PBE predicts that MgZn2O3 [Immm] has a volume of the conventional unit cell of 120.1 Å³, a number of atoms in the cell of 12 and a volume per atom of 10.01 Å³.
r2SCAN+U gives SrCaMnTiO6 [P4mm, no. 99] a volume of the conventional unit cell (10 atoms) of 112.1 Å³.
r2SCAN+U predicts that TlCeIn2Cl6 [R3] has a volume of the conventional unit cell (hexagonal axes, Z = 3) of 1023 Å³ and a volume per atom of 34.09 Å³.
PBEsol gives the strontium copper manganese germanide SrCuMnGe2 [I-4m2, no. 119] a volume of the conventional unit cell (10 atoms) of 184.5 Å³.